Se (Cmcm)
functional: vdW-DF
maximum zone-centre vibrational frequency of the computational cell: 347.2 1/cm

monoclinic InO₃Y (#8)
functional: SevenNet-0+D3(BJ) (machine-learned potential)
maximum zone-centre vibrational frequency of the computational cell: 598.8 1/cm
alloy formation enthalpy from the C2/m parent compounds Y₂O₃ and In₂O₃: 12.33 meV/atom

Ge5Sb3 (Pm-3m)
functional: HSE
maximum zone-centre vibrational frequency of the computational cell: 144.2 1/cm

Cs2Sn2Br5I (Amm2)
functional: DFT-LDA
maximum zone-centre vibrational frequency of the computational cell: 152.9 1/cm

SnS2 (I-42d)
functional: GGA-PBEsol
maximum zone-centre vibrational frequency of the computational cell: 358.6 1/cm

orthorhombic AuGaInTi (#47)
functional: PET-MAD-S 1.6 (machine-learned potential)
maximum zone-centre vibrational frequency of the computational cell: 226.9 1/cm
alloy formation enthalpy from the P4/mmm parent compounds TiAuIn₂ and TiAuGa₂: 26.05 meV/atom

cubic AgAl₄Ni₇Ti₄ (#215)
functional: EAM (force field)
maximum zone-centre vibrational frequency of the computational cell: 311.1 1/cm
alloy formation enthalpy from the Fm3̄m parent compounds TiAg₂Al and TiNi₂Al: 23.22 meV/atom

tetragonal ordered Al₀.₂₅In₀.₇₅Te (#97)
functional: r²SCAN
maximum zone-centre vibrational frequency of the computational cell: 187.7 1/cm